DFT results

Compound	Symmetry	Functional	Result
Y2PaRh2	No. 15	r2SCAN meta-GGA	unit cell volume 479.4 Å³; number of formula units Z 4; volume per atom 23.97 Å³
magnesium monoxide	No. 87	r2SCAN meta-GGA	cell volume 223.9 Å³; number of atoms in the cell 16
VTaNbC3	No. 5	MACE-MPA-0 (machine-learned potential)	unit cell volume 127.3 Å³; number of atoms in the cell 12
CoAl2Si	No. 12	r2SCAN meta-GGA	unit-cell volume 435.8 Å³; number of atoms in the cell 32; volume per atom 13.62 Å³
TaPtTe5	No. 51	r2SCAN+D4	volume of the unit cell 418.2 Å³; number of formula units Z 2; volume per atom 29.87 Å³
Zn3SSeTe	No. 44	MACE-MPA-0 (machine-learned potential)	unit cell volume 293.3 Å³; number of formula units Z 2
Sc2AuAl3	No. 25	r2SCAN meta-GGA	cell volume 110.5 Å³; number of atoms in the cell 6
B2NP	No. 31	r2SCAN meta-GGA	unit cell volume 69.19 Å³; number of formula units Z 2; volume per atom 8.649 Å³
MnFe2Si3	Cmmm	r2SCAN meta-GGA	unit cell volume (Z = 2) 158.6 Å³
Al2Ga2P3As	No. 6	DFT-LDA	cell volume V (8 atoms) 165.0 Å³
CoV2N3	No. 38	GGA-PBEsol	volume of the conventional unit cell (Z = 2) 100.7 Å³
ThRu2Sn2	I4/mmm	MS2	conventional cell volume 210.8 Å³; number of formula units Z 2
Sn4Se3STe4	Cm	rVV10	volume of the unit cell 754.9 Å³; number of formula units Z 2
YLuZr2Co2Ni2Al2	No. 25	MACE-MPA-0 (machine-learned potential)	unit cell volume 171.4 Å³; number of atoms in the cell 10; volume per atom 17.14 Å³
Hf2Zr2SO5	No. 1	MACE-MPA-0 (machine-learned potential)	conventional cell volume (Z = 1) 144.3 Å³
yttrium monocarbide	No. 63	SevenNet-l3i5 (machine-learned potential)	conventional cell volume 123.3 Å³; number of atoms in the cell 8; volume per atom 15.42 Å³
perovskite potassium trifluoromagnesate	No. 221	PET-OMAD-S (machine-learned potential)	cell volume (5 atoms) 63.59 Å³
BaSrO2	P4/mmm	MACE-MPA-0 (machine-learned potential)	conventional cell volume 79.33 Å³; number of atoms in the cell 4
Sr2Pd3Tl5	Cmc21	r2SCAN meta-GGA	volume of the unit cell (40 atoms) 990.8 Å³
RaSnCl6	No. 148	r2SCAN meta-GGA	cell volume (hexagonal axes) 654.5 Å³; number of formula units Z 3
BiCu2O4	No. 88	r2SCAN+rVV10	volume of the conventional unit cell (Z = 4) 320.6 Å³
Ta2WSi2N6	Cmcm	r2SCAN meta-GGA	cell volume V 424.6 Å³; number of atoms in the cell 44
Co2YSi2	No. 139	PET-OMAD-S (machine-learned potential)	unit cell volume (10 atoms) 141.9 Å³
Zr3Ni4Si4	Immm	MACE-MPA-0 (machine-learned potential)	cell volume V 317.0 Å³; number of atoms in the cell 22